We ran PET-OMAD-S (machine-learned potential) on Cs2Mg2Si2O7 [P-31m] and found that its conventional cell volume is 165.6 Å³, its number of formula units Z is 1 and its volume per atom is 12.74 Å³.
When Mn3Pb [P4mm] is calculated with r2SCAN meta-GGA, the conventional cell volume is 71.64 Å³ and the number of formula units Z is 1.
When ScPt2Ge [Cmcm] is calculated with r2SCAN meta-GGA, the volume of the conventional unit cell is 266.2 Å³ and the number of formula units Z is 4.
We ran PBE+U on KCuVO3 [C2/c] and found that its unit-cell volume (Z = 4) is 396.5 Å³.
When SrMgSi [P42/mmc] is calculated with PET-OMat-S (machine-learned potential), the volume of the unit cell (6 atoms) is 179.8 Å³ and the volume per atom is 29.96 Å³.
We ran DFT-LDA on YIn3N4 [Pm-3m] and found that its unit cell volume (8 atoms) is 102.9 Å³.
We ran B3LYP on rock-salt ThN [Fm-3m] and found that its unit cell volume (8 atoms) is 141.0 Å³ and its volume per atom is 17.63 Å³.
We ran r2SCAN+rVV10 on PtRh2Se5 [P-1] and found that its unit-cell volume is 1555 Å³ and its number of atoms in the cell is 80.
When NiCu [P-6m2] is calculated with EAM (force field), the unit cell volume is 23.05 Å³ and the number of atoms in the cell is 2.
We ran HSE06 hybrid DFT on Sr5N2SeS [Cm] and found that its unit cell volume is 465.7 Å³ and its number of formula units Z is 2.
When N3Br [Pmc2_1] is calculated with vdW-DF2, the conventional cell volume (Z = 2) is 202.2 Å³.
We ran r2SCAN meta-GGA on Li5AlSiSe2 [P-3m1] and found that its volume of the conventional unit cell (18 atoms) is 320.2 Å³.